Computed values

beta-Cu5O2(SeO3)2Cl2; r²SCAN+U; cell volume (34 atoms) 465.1 Å³
rhombohedral CuZn3SbO6 (R-3c); DFT-PBEsol; volume of the unit cell (hexagonal axes, Z = 6) 796.5 Å³
tetragonal Al2BP2As (I-4m2); DFT-PBEsol; unit cell volume (Z = 2) 215.6 Å³; volume per atom 17.97 Å³
monoclinic TiMo3N4 (P2/m); MACE-MPA-0 (machine-learned potential); volume of the unit cell 79.66 Å³; number of atoms in the cell 8; volume per atom 9.958 Å³
orthorhombic In3AlP3As (Aem2); DFT-PBEsol; conventional cell volume 786.5 Å³; number of formula units Z 4; volume per atom 24.58 Å³
monoclinic Ge2SeTe (P21/m); DFT (LDA); volume of the unit cell 186.2 Å³; number of formula units Z 2
tetragonal tungsten phosphide (I41md); hybrid DFT (HSE06); volume of the unit cell 114.3 Å³; number of formula units Z 4
Cd3S2Te (Cm); Stillinger-Weber (force field); unit cell volume 662.9 Å³; number of atoms in the cell 24; volume per atom 27.62 Å³
tetragonal Cs2KMg2I7 (I4/mmm); r²SCAN+rVV10; cell volume V 1005 Å³; number of formula units Z 2
tetragonal Ta4CoNi (I422); DFT (r2SCAN); volume of the conventional unit cell (Z = 2) 184.4 Å³; volume per atom 15.37 Å³
Pb2GaF7 (I-42d); DFT-PBE; unit-cell volume 641.2 Å³; number of formula units Z 4
monoclinic Y3Ni2Zn2Si4 (C2/m); DFT (r2SCAN); volume of the unit cell (Z = 2) 370.0 Å³
cubic Ta3InB (Pm-3m); DFT (r2SCAN); volume of the unit cell 84.00 Å³; number of formula units Z 1
marcasite-type ruthenium diantimonide; DFT-PBE; unit-cell volume 134.0 Å³; number of formula units Z 2; volume per atom 22.33 Å³
monoclinic MgCdW2O8 (P2); MACE-MPA-0 (machine-learned potential); cell volume 149.4 Å³; number of formula units Z 1; volume per atom 12.45 Å³
scheelite strontium tungstate (I41/a); DFT (r2SCAN); unit cell volume 352.3 Å³; number of atoms in the cell 24